DFT results

Compound & Space group & System & Functional & Result \\
\hline
Cu2ZnSi0.375Sn0.625S4 & Pmn21 & random alloy & hybrid DFT (HSE06) & theoretical band gap in the presence of spin-orbit coupling 1.61 eV; theoretical Eg bowing factor 0.69 eV \\
monoclinic BiSnMg₄ & C2/m, No. 12 & - & DFT (r2SCAN) & theoretical band gap in the presence of spin-orbit coupling 0.00 eV \\